First-principles data

We ran r2SCAN+rVV10 on Ce2Co3P2N2 (I4/mmm) and found that its unit cell volume (18 atoms) is 250.2 Å³ and its volume per atom is 13.90 Å³.

We ran r2SCAN+rVV10 on CaSnF6 (Fm-3m) and found that its unit cell volume is 593.3 Å³ and its number of formula units Z is 4.

When LuAlH6 (Fm-3m) is calculated with DFT-HSE06, the unit cell volume (Z = 4) is 425.6 Å³.

When Pd3InSi4 (P2_1/m) is calculated with DFT-r2SCAN, the unit cell volume (Z = 4) is 551.7 Å³.

We ran PET-OMAD-S (machine-learned potential) on LuTiRu2 (Fm-3m) and found that its unit cell volume (16 atoms) is 253.2 Å³.

When AlOCl (Pmmn) is calculated with DFT-r2SCAN, the unit cell volume (Z = 2) is 92.16 Å³ and the volume per atom is 15.36 Å³.

We ran r2SCAN+rVV10 on BaTcO4Br (C2/m) and found that its unit cell volume (Z = 4) is 647.1 Å³.

We ran MACE-MPA-0 (machine-learned potential) on NaPbIrH6 (F-43m) and found that its unit cell volume is 423.5 Å³ and its number of atoms in the cell is 36.

We ran PET-MAD-S 1.6 (machine-learned potential) on FrCs2TaO4 (I-42m) and found that its unit cell volume is 419.4 Å³ and its number of atoms in the cell is 16.

We ran DFT-PBEsol on Ag4ZnCdAl2Te8 (C2) and found that its unit cell volume is 963.6 Å³ and its number of formula units Z is 2.

When AlGa3As2Sb2 (P1) is calculated with PET-OMat-S (machine-learned potential), the unit cell volume (8 atoms) is 215.9 Å³.

We ran DFT-r2SCAN on Sr4LaAg5 (P4/mmm) and found that its unit cell volume is 292.7 Å³ and its number of formula units Z is 1.

When Bi4O4TeSe (Cmmm) is calculated with PET-OMAD-S (machine-learned potential), the unit cell volume (20 atoms) is 381.2 Å³.

We ran DFT-PBEsol on In6PAs2Sb3 (P1) (remark: doubtful: it relaxed to a cell whose proportions differ from the given one's by over 8%) and found that its unit cell volume (12 atoms) is 369.7 Å³ and its volume per atom is 30.81 Å³.

We ran DFT-PBEsol on WN (F-43m) and found that its unit cell volume (8 atoms) is 99.07 Å³.

We ran DFT-r2SCAN on TaRuO4 (Pmmm) and found that its unit cell volume (12 atoms) is 135.0 Å³.

When Ti2Cr (I4/mmm) is calculated with PET-OMat-S (machine-learned potential), the unit cell volume is 91.26 Å³, the number of formula units Z is 2 and the volume per atom is 15.21 Å³.

When Li2Si (R-3m) is calculated with DFT-r2SCAN, the unit cell volume (hexagonal axes) is 301.9 Å³, the number of formula units Z is 6 and the volume per atom is 16.77 Å³.

We ran DFT-PBEsol on Heusler MnNi2Sn and found that its unit cell volume is 211.8 Å³ and its number of atoms in the cell is 16.

We ran DFT-r2SCAN on Y5Ge4 (C2/m) and found that its unit cell volume (Z = 2) is 428.7 Å³.

We ran DFT-r2SCAN on Y8CSe4S3 (R-3m) and found that its unit cell volume (hexagonal axes, Z = 3) is 1058 Å³.

We ran DFT-r2SCAN on Ti3NbAl8 (Cm) and found that its unit cell volume (Z = 2) is 378.5 Å³.

We ran rev-vdW-DF2 on HgPb2I4 (C2/m) and found that its unit cell volume is 690.4 Å³ and its number of atoms in the cell is 14.

When CrAlF6 (Fm-3m) is calculated with r2SCAN+rVV10, the unit cell volume is 402.7 Å³, the number of formula units Z is 4 and the volume per atom is 12.58 Å³.